First-principles data

At the r²SCAN level, orthorhombic PdTeSe (Pmn2₁) shows an unscreened Drude ħω_p of 3.66 eV, a lowest bare plasma energy over all polarisations of 2.82 eV, a position of the lowest plasmon resonance of 17.90 eV, a quasi-static Q_LSPR (−ε1/ε2) at 633 nm of 0.38, a solar absorptance of an opaque sample of 42 % and a visible light transmission (VLT) through a 10 nm film of 40 %.